Computed values

Calculations on trigonal Y2Au2GeSi [P3m1] with r2SCAN meta-GGA yield a Ge 4p orbital occupancy per atom of 3.3, an occupied Ge 4p band center relative to the Fermi level of -3.32 eV, a Si 3p orbital occupancy per atom of 3.3 and an occupied Si 3p band center relative to the Fermi level of -3.37 eV.

With r²SCAN+rVV10 with HSE06 band edges, we obtain for interstitial Cd in CdS [P63mc] (in the growth that favours it most) a formation energy for EF in the middle of the band gap of 0.76 eV.

Calculations on triclinic AuIrF6 [P-1] with r²SCAN+rVV10 (remark: without LO-TO splitting) yield a highest Γ-point phonon frequency of 609 1/cm.

Calculations on the (50-1) surface of Ta2NbW5Os [C2/m] with r2SCAN meta-GGA yield an electron work function of 4.74 eV.

Calculations on Ba5Ni [Cm] with r2SCAN meta-GGA yield a net magnetic moment μ of 0.00 μB/atom.

Calculations on Ba2Ag4Ga3Ge [P-4m2] with r2SCAN meta-GGA yield a G-modulus of 14.6 GPa, a Young's modulus (Y) of 40.4 GPa, a Poisson's ratio σ of 0.38, a density ρ of 6.99 g cm⁻³, an inverse volume compressibility of 55.9 GPa and a universal anisotropic index of 1.6.

Calculations on a neutral H interstitial in TaRh2Ni [P4/mmm] (32-atom cell) with r2SCAN meta-GGA yield a largest displacement magnitude among host-lattice atoms of 0.025 Å.

Calculations on C on O's site next to N on O's site in monoclinic ZrO2 [P21/c] with HSE06 hybrid DFT (remark: C_O–N_O(+7) may not be converged; a level of C_O–N_O may be missing) yield a net spin magnetic moment ms at defect charge +7 of 0 μB.